DFT results

We ran HSEsol on Cs2ZnBrCl3 (space group P21/m) and found that its conventional cell volume is 490.3 Å³, its number of formula units Z is 2 and its volume per atom is 35.02 Å³.